lithium ruthenium hydride Li6RuH8 (Fm-3m) | r2SCAN shifted to the HSE06 gap | direct absorption coefficient at 589 nm 0.00 per μm | maximum theoretical PV efficiency for a 0.5-micrometer-thick absorber (direct absorption only) 3.6 %
NaIn5S8 (F-43m) | r2SCAN shifted to the HSE06 gap | direct absorption coefficient at 589 nm 1.2 per μm | maximum theoretical PV efficiency for a 0.5-micrometer-thick absorber (direct absorption only) 18.4 %
cesium potassium ruthenium fluoride Cs2KRuF6 (Fm-3m) | r2SCAN shifted to the HSE06 gap | direct absorption coefficient at 589 nm 0.00 per μm | maximum theoretical PV efficiency for a 0.5-micrometer-thick absorber (direct absorption only) 0.0 %